{"compound": "β-Ta2N(0001)/hexagonal LaBr3(10-10) stack", "method": "r²SCAN+rVV10", "shortest distance across [Å]": 2.44, "interface dipole [eV]": 0.0912}
{"compound": "NiTcO2", "space_group": "C2/m", "method": "HSE06", "calculated band gap [eV]": 0.00}
{"compound": "Sr8RuIr3O16", "space_group": "I-4", "method": "r²SCAN", "formation energy [eV/atom]": -2.24}
{"compound": "Co4V2SiGe3", "space_group": "Amm2", "method": "HISS", "remark": "doubtful: it includes the strain energy of another functional's geometry", "energy of mixing from Co2VSi2 and Co2VGe2 in the I4/mmm structure [meV/atom]": -178.5}
{"compound": "KAuS5", "space_group": "Ibam", "system": "As on S's site, site 16k at 0.21 0.18 0.11", "method": "r²SCAN with HSE06 band edges", "emission width at 300 K (hole capture at charge -1) [eV]": 0.28}
{"compound": "Sc4As2PS", "space_group": "P2/m", "method": "r²SCAN", "field gradient Vzz (P) [×10²¹ V/m²]": -0.28, "field gradient's asymmetry (P)": 0.95, "field gradient Vzz (S) [×10²¹ V/m²]": 0.65, "field gradient's asymmetry (S)": 1, "quadrupole coupling size (S) [MHz]": 1.09, "highest NQR line (S) [MHz]": 0.631}
{"compound": "Nb2WCr", "space_group": "P4/mmm", "method": "r²SCAN", "log moment slope with log volume": 10.8, "hydrostatic bulk modulus [GPa]": 180}
{"compound": "TaW3S7Te", "space_group": "P3m1", "method": "rVV10", "density of states within about 0.4 eV of the Fermi level [states/eV per atom]": 0.226, "shear modulus (Hill average) [GPa]": 33.36, "Young's modulus (Hill average) [GPa]": 83.66, "elastic constant C11 [GPa]": 200.1, "elastic constant C12 [GPa]": 50.64, "elastic constant C13 [GPa]": 12.75}
{"compound": "NiPtCu", "space_group": "P4/nmm", "method": "r²SCAN", "colour CIELAB (L*)": 85, "colour CIELAB (a*)": 0.00, "colour CIELAB (b*)": 4, "colour CIELAB (C*)": 4}
{"compound": "hexagonal Mn3Ga", "system": "silicon dissolved at low concentration", "method": "r²SCAN", "remark": "it replaces Ga", "heat of solution at saturation [eV]": 0.55, "change of volume [Å³ per solute atom]": -4.6}
{"compound": "Ba2Sr2Bi2Se", "space_group": "I4/mmm", "method": "r²SCAN+rVV10 shifted to the HSE06 gap", "refractive index at 589 nm (across c)": 3.57, "refractive index at 589 nm (along c)": 3.81}
{"compound": "B1 NaI(100)/cubic SrTiO3(100) stack", "method": "r²SCAN+rVV10 with HSE06 band edges", "valence offset (film less substrate) [eV]": 1.74, "conduction offset (film less substrate) [eV]": 2.88}
{"compound": "(011)-oriented (BF3)(SeOF2)(CF4)2 surface", "space_group": "P1", "method": "r²SCAN+D4", "surface energy [J/m2]": 0.06}
{"compound": "Ca2CuZn2P3", "space_group": "P6_3/mmc", "system": "electron carriers", "method": "HSE06+SOC", "Seebeck coefficient at 600 K (doping 1e+18 per cm³) [μV/K]": -671, "Seebeck coefficient at 600 K (doping 1e+19 per cm³) [μV/K]": -474, "Seebeck coefficient at 600 K (doping 1e+20 per cm³) [μV/K]": -280, "Seebeck coefficient at 600 K (doping 1e+21 per cm³) [μV/K]": -107}
{"compound": "Ba2SrRuSe6", "space_group": "I4/m", "method": "LDA", "remark": "doubtful: it includes the strain energy of another functional's geometry", "formation energy [eV/atom]": -1.21}
{"compound": "MgTiRhAl", "space_group": "F-43m", "system": "positive charge carriers (holes)", "method": "r²SCAN+SOC", "remark": "The undoped crystal's own electrons and holes change the coefficient by 10 μV/K or more up to 10¹⁸ per cm³ at 600 K and up to 10¹⁹ at 900 K, and the second set's often at heavier doping and lower temperature too. Those values hang on the gap, and on giving electrons and holes the same relaxation time. HSE06 gives these bands a gap of 1.11 eV", "Seebeck coefficient at 600 K (doping 1e+18 per cm³) [μV/K]": 792, "Seebeck coefficient at 600 K (doping 1e+19 per cm³) [μV/K]": 654, "Seebeck coefficient at 600 K (doping 1e+20 per cm³) [μV/K]": 456, "Seebeck coefficient at 600 K (doping 1e+21 per cm³) [μV/K]": 260}